| Compound | Space group | Case | Theory | Density of states N(E) averaged over approximately EF ± 0.4 eV [states/eV per atom] | Spin polarization P close to the Fermi level [%] | Maximum local spin moment [μB] |
|---|---|---|---|---|---|---|
| Ta₄Co₃Ir₃Al₆ | Fmm2, #42 | ordering with Fmm2 symmetry, 75% of pairs unlike | PBEsol | 0.836 | -2.82 | 0.596 |